First-principles data

r2SCAN+rVV10 predicts that SnAs$_4$S$_7$ in P2$_1$/m has a unit cell volume of 538.8 Å³ and a number of atoms in the cell of 24.
r2SCAN meta-GGA predicts that the Mn-Fe-Co-Al compound Mn$_2$FeCoAl$_2$ in P4mm (remark: doubtful: the cell isn't fully relaxed) has a unit cell volume (6 atoms) of 79.28 Å³ and a volume per atom of 13.21 Å³.